DFT results

Within hybrid DFT (HSE06), Ag4In4(TeO4)(SeO4)7 in Cm (carriers: electrons) is found to have a smallest HSE06 direct gap between the first and second conduction bands near the band edge (up to 5 eV) of 1.58 eV.